{"compound": "MnNi4", "space_group": "I4/m", "method": "revTPSS", "remark": "the magnetic order is undecided", "magnetic moment [μB per formula unit]": 5.86}